Computed values

* Fe-Co-Al compound FeCo4Al (P3m1): r2SCAN+rVV10 net magnetic moment 9.65 μB/formula unit
* CsCuCl2 (I-42d): DFT-PBE net magnetic moment 0.00 μB/formula unit
* Cr-W-Mn-Rh compound CrWMn2Rh12 (I4/mmm): v2-sregTM (remark: another spin order may be lower) total magnetic moment 7.66 μB per formula unit
* BaTi(BO3)2 (P63/m): r2SCAN+rVV10 net moment 0.00 μB/formula unit
* vanadium rhodium antimonide (VRhSb) (F-43m): optPBE-vdW (remark: other calculations of this phase find no net moment) magnetic moment 1.00 μB per formula unit
* MnFeCoNi (P4mm): DFT-r2SCAN magnetic moment 8.46 μB/formula unit
* Ni-Fe compound Ni3Fe (R-3m): DFT-PBEsol magnetic moment 4.39 μB per formula unit
* barium rhodium germanide (BaRh4Ge3) (P4/mmm): DFT-r2SCAN net moment 0.00 μB per formula unit
* scandium vanadium carbide (ScV4C5) (R-3m): DFT-r2SCAN magnetic moment 0.00 μB/formula unit
* Ca-Mg-Zn compound CaMg4Zn (P63/mmc): DFT-r2SCAN magnetic moment per formula unit 0.00 μB
* La-Fe-Ni-Cu compound LaFeNi3Cu (P-6m2): DFT-r2SCAN total spin moment 3.71 μB/formula unit
* uranium gallium germanide (UGaGe) (Cc): DFT-r2SCAN net magnetic moment per formula unit 2.98 μB